Q: What does r2SCAN meta-GGA give for La₂Ni₃RuP₄ in P4̄m2, No. 115?
A: The bulk elastic modulus is 142 GPa.

Task: estimate the PET-OMat-S (machine-learned potential) result for TiPtRu2 in P21/m.
Answer: bulk elastic modulus 224 GPa

Task: estimate the r2SCAN meta-GGA result for Zr₂Ge in I4/mcm, No. 140.
Answer: bulk elastic modulus 127 GPa

Task: estimate the r2SCAN meta-GGA result for K2CuSiO4 in Pca21.
Answer: bulk elastic modulus 67 GPa